Simulation summary

| Formula | Space group | Case | Functional | Remark | Result |
|---|---|---|---|---|---|
| Cs2Y2PaSe6 | C2/m | at 300 K | r²SCAN+rVV10 | - | lattice contribution to the thermal conductivity parallel to a 1.8 W/mK; lattice thermal conductivity along [010] 1.7 W/mK; lattice thermal conductivity along the c axis 1.0 W/mK |
| FeB$_{12}$H$_{12}$ | P$\bar{1}$ | - | HSE06 hybrid DFT | - | calculated minimum vertical gap between the valence and conduction bands 3.40 eV |
| Ga$_{2}$NiHf | Cmcm | - | r2SCAN meta-GGA | - | imaginary part of the interband dielectric function at 0.5 eV 21; imaginary part of the interband dielectric function at 0.75 eV 22; imaginary part of the interband dielectric function at 1 eV 23; imaginary part of the interband dielectric function at 1.25 eV 28; imaginary part of the interband dielectric function at 1.5 eV 31; imaginary part of the interband dielectric function at 2 eV 21 |
| (1 1 0)-oriented CoFe$_{5}$B$_{2}$ surface | I$\bar{4}$m2 | - | r2SCAN meta-GGA | - | surface energy per unit area 2.57 J/m² |
| BiOF | Pnma | - | r²SCAN+rVV10 | - | bulk modulus K 79 GPa |
| Nb$_{3}$Bi$_{7}$O$_{18}$ | P1 | Sn$_{Bi}$ defect, 1a (0.91, 0.71, 0.41) | HSE06 hybrid DFT | - | transition level (+1/-1) above E$_{v}$ 1.75 eV; transition level (+1/-1) below E$_{c}$ 1.50 eV |
| NpSrBa$_{2}$S$_{6}$ | P2$_{1}$/c | - | r²SCAN+rVV10 | - | occupied S 3p band centre relative to the VBM -1.44 eV |
| BeAlSiO$_{5}$H | P2$_{1}$/c | - | revPBE+D3 | - | elastic stiffness coefficient c$_{33}$ 304 GPa; elastic stiffness coefficient c$_{44}$ 102 GPa; elastic stiffness coefficient c$_{66}$ 75.9 GPa |
| film of HfSi (110) (Pnma) on SiC (110) (F$\bar{4}$3m) | - | - | r²SCAN+rVV10 with HSE06 band edges | this method failed a lab check: a barrier's change between two metals on one substrate | n-type SBH 0.17 eV; p-type SBH 2.05 eV |
| Cu$_{3}$SrO$_{4}$ | Pm$\bar{3}$n | In$_{Cu}$ defect, 1-in-12 replacement | BEEF-vdW | - | density of electronic states g(E) within roughly 0.4 eV on either side of the Fermi level 0.402 states/eV per atom |
| ZrLiCsF$_{6}$ | P312 | - | r2SCAN meta-GGA | - | lowest zone-center optical phonon frequency (negative if imaginary) 47.97 cm⁻¹; mean high-frequency relative permittivity 1.991; mean long-wavelength refractive index 1.411; optical anisotropy Δn (n$_{e}$ − n$_{o}$) -0.002 |
| trilayer nickelate Ni$_{3}$La$_{4}$O$_{8}$ | - | - | r²SCAN+U | - | NN Ni–O separation 2.01 Å; NN La–O separation 2.38 Å |